Computed values

Li6TaNbO16 in C2 by SevenNet-l3i5 (machine-learned potential) => cell volume V (48 atoms) 546.7 Å³, volume per atom 11.39 Å³
Cu2Co in Fm-3m by EAM (force field) => cell volume V (Z = 4) 170.5 Å³
ScBr2I in C2/m by vdW-DF2 => cell volume V (16 atoms) 576.0 Å³, volume per atom 36.00 Å³
HfCu2Se3 in P2_1/m by PET-OMat-S (machine-learned potential) => cell volume V (Z = 2) 259.2 Å³
BaMgAu2Zn in I-4m2 by optB86b-vdW => cell volume V 236.7 Å³, number of atoms in the cell 10
TaNbV2O10 in Pm by PET-OMat-S+D3(BJ) (machine-learned potential) => cell volume V 176.8 Å³, number of formula units Z 1
AlGaCl6 in C2 by PBE+D3(BJ) => cell volume V 365.1 Å³, number of atoms in the cell 16, volume per atom 22.82 Å³
VNa4O4 in P-1 by r2SCAN+U => cell volume V 244.6 Å³, number of formula units Z 2
Ti4NbCo3 in P4/mmm by PET-OMat-S (machine-learned potential) => cell volume V (Z = 1) 114.5 Å³
Pd2Zr in Fmmm by HISS => cell volume V 205.0 Å³, number of atoms in the cell 12
CdZn4Se4Te in R3m by PET-OMat-S (machine-learned potential) => cell volume V (hexagonal axes) 777.4 Å³, number of formula units Z 3
NiCaSi2 in Cmcm by r2SCAN+rVV10 => cell volume V 264.3 Å³, number of atoms in the cell 16